DFT results

With DFT (r2SCAN), we obtain for calcium hafnium nitride (CaHfN2) (space group I41/amd) a cell volume V of 206.1 Å³ and a number of atoms in the cell of 16.

Calculations on Li3Sr3Si2P2 (space group R3m) with DFT (r2SCAN) yield a cell volume V (hexagonal axes, Z = 3) of 669.9 Å³.